DFT results

Calculations on Zr<sub>2</sub>Hf<sub>3</sub>Y<sub>2</sub>O<sub>13</sub> [P1] with DFT (PBE) yield a density of 7.54 g/cm³, an energy above competing phases of 9 meV/atom and a cohesive energy of 7.52 eV/atom.
With r2SCAN meta-GGA, we obtain for Be<sub>4</sub>Hf<sub>3</sub>H(001) [Imm2] (another termination) a surface energy of 1.98 J/m2.